We ran r2SCAN+U on Li4Fe3Cr3Nb2O16 (space group Cm) and found that its unit cell volume (Z = 2) is 576.2 Å³.
We ran r2SCAN on MnOsN2 (space group Pc) and found that its unit-cell volume (16 atoms) is 176.5 Å³.